Task: estimate the r²SCAN result for Ba2NdSbO6 (R-3).
Answer: average phonon frequency of the Ba atoms 93 1/cm, average phonon frequency of the Nd atoms 158 1/cm, average phonon frequency of the Sb atoms 246 1/cm and average phonon frequency of the O atoms 375 1/cm

Task: estimate the r²SCAN+U+rVV10 shifted to the HSE06 gap result for VSn₂InCl₈ (#2).
Answer: calculated absorption edge offset above E_g 0.11 eV, photon energy hν at the 10 per micron onset of direct absorption 4.64 eV, optical absorption coefficient for vertical transitions at a wavelength of 589 nm 0.00 per μm and ideal solar cell efficiency for a 0.5 μm thick absorber with direct absorption only 13.2 %